First-principles data

Rh6ScGe4 in P-6m2 by r²SCAN => density of states at the Fermi energy 0.36 per eV per atom
ScRh4ZnAl2 in P4/mmm by r²SCAN => density of states at the Fermi energy 0.18 per eV per atom
Sn5Ru3La2 in Ibam by r²SCAN => density of states at the Fermi energy 0.22 per eV per atom
Ga2Mn21C6 in C2 by r²SCAN => density of states at the Fermi energy 0.51 per eV per atom